First-principles data

| formula | space group | case | theory | volume [Å³/atom] |
|---|---|---|---|---|
| TaMoO4 | P2/c | - | r²SCAN | 12 |
| In2ZnSiO4 | C2/m | - | MACE-MPA-0 (machine-learned potential) | 13 |
| MoLi3O3F3 | R3, No. 146 | external pressure of 3 GPa | r²SCAN | 10 |
| Sr6S5Se | C2/m, No. 12 | +2.25% equibiaxial strain in (001) | MACE-MPA-0 (machine-learned potential) | 29 |